ZnHg2CdTe2S2 (Cm)
functional: DFT (r2SCAN)
unit cell volume: 456.9 Å³
number of formula units Z: 2
volume per atom: 28.55 Å³

Al5GaN6 (P31m)
functional: PET-MAD-S 1.6 (machine-learned potential)
unit cell volume (Z = 1): 126.9 Å³

Zn4CuPS3 (P3m1)
functional: hybrid DFT (HSE06)
unit cell volume: 170.8 Å³
number of formula units Z: 1

GaAl3As3Bi (R3m)
functional: PET-OMat-S (machine-learned potential)
unit cell volume (hexagonal axes, 24 atoms): 621.1 Å³
volume per atom: 25.88 Å³